r2SCAN+rVV10 predicts that SnMgSeTe in P63mc, hexagonal has a volume of the unit cell of 249.7 Å³ and a number of formula units Z of 2. BEEF-vdW gives rock-salt LaSe in Fm-3m a volume of the conventional unit cell (Z = 4) of 231.4 Å³. DFT-r2SCAN predicts that Al2BiLaO6 in P4/mmm, tetragonal has a cell volume V of 107.2 Å³ and a number of atoms in the cell of 10. DFT-PBEsol gives Ga2CuPd3 in Ibam, orthorhombic a unit-cell volume (Z = 4) of 344.1 Å³ and a volume per atom of 14.34 Å³. rev-vdW-DF2 predicts that Ge2Sb2Se5 in P-3m1 has a cell volume (9 atoms) of 225.9 Å³. AM05 predicts that K3B6O10Br in R3m, rhombohedral has a volume of the unit cell (hexagonal axes) of 803.4 Å³ and a number of atoms in the cell of 60. DFT-r2SCAN gives Au5O4B in C2/c, monoclinic a cell volume V (Z = 4) of 626.8 Å³ and a volume per atom of 15.67 Å³. DFT-r2SCAN predicts that AlAgY4 in P4/mmm, tetragonal has a unit cell volume (6 atoms) of 161.9 Å³.